Simulation summary

At the r²SCAN level, tetragonal MgHf4O9 [I-4] shows a volume of the unit cell of 315.0 Å³ and a number of atoms in the cell of 28.